AuCuSc2 (Fm-3m) | DFT-HSE06 | unit-cell volume (16 atoms) 295.7 Å³